Calculations on Nb4Rh4Sn3Sb (space group P-43m) with SOGGA yield a unit cell volume (12 atoms) of 228.2 Å³.
With PET-OMat-S (machine-learned potential), we obtain for ordered FeTe₀.₇₅Se₀.₂₅S (space group Cm) a unit cell volume (24 atoms) of 418.5 Å³ and a volume per atom of 17.44 Å³.
With DFT-HSE06, we obtain for MnPd8 (space group I4/mmm) a unit cell volume (18 atoms) of 270.0 Å³.
Calculations on C₃Ge₂Si₃ (space group Cmm2) with SCAN yield a unit cell volume (Z = 2) of 213.6 Å³.
Calculations on BaGePdSi₂ (space group I4mm) with DFT-HSE06 yield a unit cell volume of 204.0 Å³, a number of atoms in the cell of 10 and a volume per atom of 20.40 Å³.
With DFT-r2SCAN, we obtain for A15 AuZr₃ (space group Pm3̄n) a unit cell volume (8 atoms) of 167.3 Å³.
With DFT-HSE06, we obtain for MgSnPb3Se5 (space group Cm) a unit cell volume (20 atoms) of 546.5 Å³.
Calculations on AuNTiZr₂ (space group P4/mmm) with DFT-r2SCAN yield a unit cell volume of 82.15 Å³ and a number of atoms in the cell of 5.
With PET-OMAD-S (machine-learned potential), we obtain for fcc Sr a unit cell volume of 207.9 Å³, a number of atoms in the cell of 4 and a volume per atom of 51.97 Å³.
Calculations on ordered Si₀.₅Sn₀.₅ (space group Pm3̄m) with GFN1-xTB (tight binding) yield a unit cell volume (2 atoms) of 34.38 Å³.
With DFT-r2SCAN, we obtain for Al₁₀CaNi₂ (space group Cmcm) a unit cell volume (52 atoms) of 814.3 Å³.
Calculations on BaFe₂O₆Zr (space group P4/mmm) with DFT-r2SCAN (remark: doubtful) yield a unit cell volume (10 atoms) of 113.5 Å³ and a volume per atom of 11.35 Å³.
With vdW-DF2, we obtain for Sc2PdAg (space group Fm-3m) a unit cell volume (Z = 4) of 325.4 Å³ and a volume per atom of 20.34 Å³.
With SevenNet-l3i5+D3(BJ) (machine-learned potential), we obtain for AlBBa₂MgO₆ (space group R3m) a unit cell volume (hexagonal axes, 33 atoms) of 446.3 Å³ and a volume per atom of 13.52 Å³.
Calculations on Ca₂Co₃NaO₆ (space group Fmmm) with PBE+U yield a unit cell volume (96 atoms) of 1177 Å³.
Calculations on Ag₂MnO₃ (space group C2/m) with DFT-r2SCAN yield a unit cell volume of 299.3 Å³ and a number of atoms in the cell of 24.
With DFT-r2SCAN, we obtain for BaCo₄N₂ (space group C2/m) a unit cell volume (Z = 8) of 773.9 Å³.
With DFT-HSE06, we obtain for La2Sc2O4SeS (space group Amm2) a unit cell volume of 352.6 Å³ and a number of atoms in the cell of 20.
Calculations on Co₄MnPt (space group Cmmm) with DFT-r2SCAN yield a unit cell volume (Z = 2) of 145.5 Å³.
Calculations on BaRhSi (space group P4/nmm) with DFT-r2SCAN yield a unit cell volume of 171.5 Å³ and a number of formula units Z of 2.
Calculations on ordered Sr₀.₇₅Ca₀.₂₅NiC (space group I4̄2m) with DFT-r2SCAN yield a unit cell volume of 415.2 Å³, a number of atoms in the cell of 24 and a volume per atom of 17.30 Å³.
With DFT-PBEsol, we obtain for Ba2MgSn6 (space group P-3m1) a unit cell volume (Z = 1) of 262.8 Å³.
With DFT-PBE, we obtain for As₃Ga₂In₄P₃ (space group Cm) a unit cell volume of 625.4 Å³, a number of atoms in the cell of 24 and a volume per atom of 26.06 Å³.
Calculations on Ba₂BiO₆Ta (space group P4/mmm) with DFT-PBEsol yield a unit cell volume of 156.8 Å³, a number of formula units Z of 1 and a volume per atom of 15.68 Å³.